| Compound | Space group | System | Method | Remark | Result |
|---|---|---|---|---|---|
| Ba2Sr6Pt | Fm-3m | - | DFT-r2SCAN | - | bulk modulus 12 GPa |
| diarsenic triselenide | P-1, #2 | substitutional Sn impurity at the As site, 2i site, fractional coordinates 0.06, 0.13, 0.16, growth regime where this defect forms most readily | r2SCAN+rVV10 with HSE06 band edges | - | formation energy with Fermi level in mid gap 0.62 eV |
| Na<sub>2</sub>CsSbSeS<sub>3</sub> | Cm, #8 | - | G0W0+BSE | - | binding energy of the lowest direct exciton 1.190 eV; energy of the lowest bright exciton 3.456 eV; refractive index at 589 nm with excitons 2.044 |
| Rh<sub>3</sub>Pu | Pm-3m, #221 | (111) plane strained biaxially by +1.2% | DFT (LDA) | - | density of states within about 0.2 eV of the Fermi level 4.479 states/eV per atom; mean Fermi velocity 0.922 10⁵ m/s |
| Sn<sub>3</sub>P<sub>4</sub> | R-3m, #166 | - | r2SCAN+rVV10 | - | volume 23.9 Å³ per atom |
| Na2LiCa6N3Te3 | C2/m | - | PET-OMat-S (machine-learned potential) | - | bulk modulus 50 GPa |
| interface between HfGa<sub>2</sub> and ZnO(0001) | - | - | DFT-r2SCAN | - | interface energy -2.26 J/m² |
| RhZnSr<sub>2</sub>O<sub>6</sub> | I4/m, #87 | - | DFT-r2SCAN | - | elastic constant (C16) -0.3 GPa |
| AlCuMg | I4mm, #107 | at the lattice parameters of MgZnAl | HSE12s | doubtful: the k-mesh, or the interpolation on it, may be too coarse | density of states within about 0.2 eV of the Fermi level 0.310 states/eV per atom; mean Fermi velocity 10.76 10⁵ m/s |
| Bi3B5O12 | Pnma | Be on B's site, site 4c at 0.44 0.25 0.61 | r2SCAN+rVV10 with HSE06 band edges | further charges may be stable | unpaired electrons (charge 0) 1; unpaired electrons (charge -1) 0.00 |
| Nb<sub>2</sub>ZrZnO<sub>8</sub> | C2/c, #15 | - | DFT-r2SCAN | - | bulk modulus 133 GPa |
| BaCoSe<sub>2</sub>O<sub>6</sub> | Pnma, #62 | - | r2SCAN+U | - | largest spin moment within a sphere 2.62 μB; best other order less best altermagnet -2.7 meV per magnetic atom |
| Ga<sub>2</sub>Ni<sub>21</sub>B<sub>6</sub> | Fm-3m, #225 | - | DFT-r2SCAN | - | energy of formation -0.29 eV per atom |
| InBiTeS<sub>2</sub> | P2<sub>1</sub>/m, #11 | H at an interstitial site, at the defect's most favorable μ limit | r2SCAN+rVV10 with HSE06 band edges | - | formation energy with Fermi level in mid gap 0.93 eV |
| Sr3La2Pt4Zn2 | P-3m1 | - | r2SCAN+rVV10 | - | interband ε2 (3 eV) 5.2; interband ε2 (5 eV) 6.3 |
| Ga2Al2P3Sb | C2 | - | PET-OMAD-S (machine-learned potential) | - | shear modulus (Hill average) 40.57 GPa; Young's modulus (Hill average) 102.5 GPa; Poisson's ratio (Hill average) 0.263; Vickers hardness (empirical estimate) 6.126 GPa; longitudinal speed of sound in a polycrystal 5.737 km/s; transverse speed of sound in a polycrystal 3.254 km/s |
| Co<sub>2</sub>LaP<sub>2</sub> | P4/nmm, #129 | - | DFT-r2SCAN | - | plasma frequency 3.79 eV; rms Fermi velocity 4.14 ×10⁵ m/s; resistivity times mean free path 14.9 ×10⁻¹⁶ Ω m²; lowest plasma frequency 2.05 eV; highest plasma frequency 4.41 eV; resistivity times mean free path along best axis 11.1 ×10⁻¹⁶ Ω m² |
| Pt<sub>3</sub>PdCo<sub>4</sub> | I4/mmm, #139 | - | DFT-HSE06 | doubtful: it relaxed to a cell whose proportions differ from the given one's by over 8% | volume 14.2 Å³ per atom |
| Fm-3m CaO(100) grown on P2<sub>1</sub>/c Ag<sub>2</sub>SiS<sub>3</sub>(001) | - | - | r2SCAN+rVV10 with HSE06 band edges | - | valence offset (film less substrate) 0.0549 eV; conduction offset (film less substrate) 2.86 eV |
| BiLa<sub>4</sub>O<sub>4</sub>I | C2/m, #12 | - | DFT-r2SCAN | - | volume 23.2 Å³ per atom |
| ordered Mg<sub>0.5</sub>Zn<sub>0.5</sub>O | P3m1, #156 | hole transport | HSE06 + spin-orbit coupling | - | Seebeck coefficient at 300 K (doping 1e+18 per cm³) 708 μV/K; Seebeck coefficient at 300 K (doping 1e+19 per cm³) 510 μV/K; Seebeck coefficient at 300 K (doping 1e+20 per cm³) 316 μV/K; Seebeck coefficient at 300 K (doping 1e+21 per cm³) 145 μV/K |
| Zr3TlS | Cmcm | (131) surface | DFT-r2SCAN | - | surface energy 1.36 J/m² |
| OsTlCl<sub>5</sub> | P-1, #2 | - | r2SCAN+rVV10 | - | energy of formation -0.84 eV per atom |
| Cs2Pt3O8 | C2/m | - | DFT-HSE06 | - | sizes of the largest moments within atomic spheres (Pt) 0.26 μB; sizes of the largest moments within atomic spheres (O) 0.21 μB |
| pyrochlore Sc2Si2O7 | Fd-3m | +6.75% shear strain between [001] and [110] | HSE03 | - | calculated smallest direct gap 5.364 eV |
| Sn(SO<sub>4</sub>)<sub>2</sub>·2H<sub>2</sub>O | P2<sub>1</sub>/c, #14 | - | r2SCAN+rVV10 | - | elastic constant (C11) 79.0 GPa; elastic constant (C12) 10.9 GPa; elastic constant (C13) 22.1 GPa; elastic constant (C22) 41.0 GPa; elastic constant (C23) 27.0 GPa; elastic constant (C33) 61.3 GPa |
| CaNiP2O7 | P-1 | - | DFT-HSE06 | - | electronic permittivity 2.87; refractive index 1.69; birefringence 0.024; reflectance below the gap 0.066; electronic polarisability 11.4 Å³ per formula unit |
| Pr<sub>4</sub>C<sub>2</sub>Cl<sub>5</sub> | Immm, #71 | - | DFT-r2SCAN | - | resistivity at 300 K (a) 57 μΩ cm; resistivity at 300 K (b) 600 μΩ cm; resistivity at 300 K (c) 2200 μΩ cm |
| LiAl2SbO6 | R3 | - | r2SCAN shifted to the HSE06 gap | - | refractive index at long wavelengths 1.80; electronic permittivity 3.25; refractive index at 589 nm 1.82; birefringence at long wavelengths 0.033; birefringence at 589 nm 0.036; Abbe number 54 |
| Pt2ZrIn | Fm-3m | - | DFT-r2SCAN | - | states at the Fermi level 0.52 per eV per atom |
| FeCaF<sub>5</sub> | P2<sub>1</sub>/c, #14 | absolute temperature 300 K | r2SCAN+U | - | lattice thermal conductivity within one 100 nm grain (a) 1.5 W/(m K); lattice thermal conductivity within one 100 nm grain (b) 1.7 W/(m K); lattice thermal conductivity within one 100 nm grain (c) 1.8 W/(m K) |
| AlGaMgTe<sub>4</sub> | I-4, #82 | absolute temperature 300 K | r2SCAN+rVV10 | - | lattice thermal conductivity (a) 3.8 W/(m K); lattice thermal conductivity (b) 3.8 W/(m K); lattice thermal conductivity (c) 5.3 W/(m K) |